Calculated properties

MACE-MPA-0 (machine-learned potential) predicts that HfGe2SiO8 (C2) has a unit cell volume of 433.8 Å³ and a number of atoms in the cell of 24.

PBEsol gives NbMoCuAl3 (R3m) a volume of the unit cell (hexagonal axes) of 258.1 Å³ and a number of formula units Z of 3.

LDA predicts that KNa2N9 (C2/m) has a volume of the conventional unit cell of 344.9 Å³ and a number of atoms in the cell of 24.

r2SCAN+rVV10 gives NaBeN (Cmce) a conventional cell volume of 256.1 Å³ and a number of formula units Z of 8.

PET-MAD-S 1.6+D3(BJ) (machine-learned potential) gives antifluorite K2O (Fm-3m) a volume of the unit cell (12 atoms) of 251.0 Å³.

MACE-MPA-0 (machine-learned potential) predicts that HfMn2Cu2Zn (Imm2) has a unit cell volume of 164.9 Å³ and a number of atoms in the cell of 12.

r2SCAN+U+rVV10 gives AgFeCl5 (C2/c) a volume of the conventional unit cell of 735.3 Å³ and a number of formula units Z of 4.

PET-MAD-S 1.6 (machine-learned potential) gives Ge3N4 (trigermanium tetranitride) (I-43d) a conventional cell volume of 314.6 Å³ and a number of atoms in the cell of 28.

r2SCAN predicts that Hf2InO (R3m) has a unit cell volume (hexagonal axes) of 200.6 Å³ and a number of formula units Z of 3.

PET-OMat-S (machine-learned potential) predicts that MgCdSc4Se8 (F-43m) has a unit cell volume of 1443 Å³ and a number of formula units Z of 4.

r2SCAN+U gives Ca2TaWO6 (R3) a unit cell volume (hexagonal axes) of 374.4 Å³ and a number of formula units Z of 3.

r2SCAN gives W3Co3N (Fd-3m) a conventional cell volume of 1331 Å³ and a number of formula units Z of 16.

PBEsol+D3(BJ) gives GaAl5P3As3 (P3m1) a unit cell volume of 254.2 Å³ and a number of atoms in the cell of 12.

WC gives BaMgZn2Al2 (P-3m1) a conventional cell volume (Z = 1) of 133.5 Å³ and a volume per atom of 22.25 Å³.

vdW-DF-cx gives CsSn2Br5 (I4/mcm) a volume of the unit cell of 1064 Å³, a number of atoms in the cell of 32 and a volume per atom of 33.26 Å³.

r2SCAN gives BaBe2CdH8 (P-3m1) a cell volume (Z = 1) of 150.6 Å³.

PET-OMAD-S (machine-learned potential) gives Ga2AlP2Sb (I-4m2) a unit cell volume (Z = 2) of 273.0 Å³.

HSE06 gives BaSrPt2Ga2Sn4 (Amm2) a volume of the unit cell of 493.7 Å³ and a number of formula units Z of 2.

r2SCAN predicts that FeRh3Ga4 (P4/mmm) has a unit-cell volume (Z = 1) of 106.8 Å³.

r2SCAN predicts that CaFeSn3 (I4mm) has a unit-cell volume of 248.1 Å³, a number of atoms in the cell of 10 and a volume per atom of 24.81 Å³.

PET-OMAD-S (machine-learned potential) gives LiNbIrAl (F-43m) a unit cell volume of 229.4 Å³ and a number of formula units Z of 4.

r2SCAN+rVV10 gives RbBaPO4 (rubidium barium orthophosphate) (Pnma) a unit-cell volume of 443.8 Å³, a number of formula units Z of 4 and a volume per atom of 15.85 Å³.

PBEsol predicts that Hf2N (P42/mnm) has a volume of the conventional unit cell (6 atoms) of 90.50 Å³.

PET-OMat-S (machine-learned potential) predicts that TaNb5 (P-3m1) has a unit cell volume (6 atoms) of 109.8 Å³.